First-principles data

| compound | symmetry | functional | interband ε2 (3 eV) | interband ε2 (5 eV) |
|---|---|---|---|---|
| PdGeSb | P21/c | DFT (r2SCAN) | 24 | 7.8 |
| Ni-Ir compound Ni3Ir | Pm-3m | DFT (r2SCAN) | 13 | 4.7 |